Calculations on GaAl₃N₄ (P3m1, no. 156) with PET-MAD-S 1.6 (machine-learned potential) yield a cell volume of 85.27 Å³ and a number of formula units Z of 1.

With r²SCAN, we obtain for AgTeCl₃F₃ (Fmm2, no. 42) a volume of the unit cell of 811.4 Å³ and a number of formula units Z of 4.

With GGA-PBEsol, we obtain for Cu₂CdTiSe₂Te₂ (Fmm2, no. 42) a unit cell volume (32 atoms) of 805.5 Å³.

Calculations on TaRh2Ga (P4/mmm) with SOGGA yield a unit cell volume of 57.02 Å³, a number of atoms in the cell of 4 and a volume per atom of 14.25 Å³.

Calculations on ScAu4 (I4/m) with DFT-LDA yield a cell volume V of 169.4 Å³ and a number of formula units Z of 2.

Calculations on Ta₅WCo₆ (Immm, no. 71) with SevenNet-l3i5 (machine-learned potential) yield a unit cell volume (24 atoms) of 341.1 Å³.

With PET-OMat-S (machine-learned potential), we obtain for HfTa₅C₆ (P-3m1, no. 164) a cell volume V of 136.9 Å³, a number of atoms in the cell of 12 and a volume per atom of 11.41 Å³.

Calculations on Ge₂SnTiO₆ (P4mm, no. 99) with GGA-PBEsol yield a cell volume V of 128.5 Å³, a number of atoms in the cell of 10 and a volume per atom of 12.85 Å³.

Calculations on FeCl₃F₄ (P-1, no. 2) with r²SCAN+U+rVV10 yield a cell volume (16 atoms) of 294.4 Å³.

Calculations on Sr2SnBr8 (C2/m) with r²SCAN yield a unit-cell volume (22 atoms) of 744.7 Å³.

Calculations on Cs₂CdHgBr₆ (Fm-3m, no. 225) with PET-OMat-S (machine-learned potential) yield a cell volume of 1448 Å³, a number of atoms in the cell of 40 and a volume per atom of 36.19 Å³.

With GGA-PBEsol, we obtain for TiNbCN (P4/mmm, no. 123) a conventional cell volume of 40.89 Å³ and a number of atoms in the cell of 4.

With GGA-PBEsol, we obtain for Cd₅HgS₅Se (Pm, no. 6) a unit cell volume of 611.4 Å³ and a number of atoms in the cell of 24.

With PBE+D3(BJ), we obtain for SnSSe (P3m1, no. 156) a unit-cell volume of 144.4 Å³ and a number of atoms in the cell of 6.

Calculations on SrClI (C2/m, no. 12) with r²SCAN+rVV10 yield a unit cell volume (Z = 4) of 432.1 Å³.

With GGA-PBEsol, we obtain for Rh8PdPt (P4/m) a volume of the unit cell of 137.5 Å³ and a number of atoms in the cell of 10.

Calculations on Ba₂SrCaS₄ (P2/m, no. 10) with MACE-MPA-0 (machine-learned potential) yield a cell volume of 237.1 Å³, a number of formula units Z of 1 and a volume per atom of 29.63 Å³.

With PET-OMat-S (machine-learned potential), we obtain for Sr₄NiPtZn₂N₂ (I4/mmm, no. 139) a unit cell volume of 442.8 Å³ and a number of atoms in the cell of 20.

Calculations on Sr₂SnS₃ (Immm, no. 71) with GGA-PBEsol yield a volume of the conventional unit cell (12 atoms) of 310.7 Å³.

With r²SCAN, we obtain for InBN₂ (I-42d, no. 122) a cell volume of 154.3 Å³ and a number of formula units Z of 4.

Calculations on Mn₄GeSe₈ (F-43m, no. 216) with r²SCAN yield a unit cell volume (52 atoms) of 1167 Å³.

With GGA-PBE, we obtain for ZnS (Imm2) a conventional cell volume (4 atoms) of 80.73 Å³ and a volume per atom of 20.18 Å³.

Calculations on monoclinic NaOH (P2₁/m, no. 11) with GGA-PBE yield a cell volume V of 67.37 Å³, a number of formula units Z of 2 and a volume per atom of 11.23 Å³.

With optB88-vdW, we obtain for YPd2As2 (P-3m1) a unit cell volume (Z = 1) of 100.8 Å³.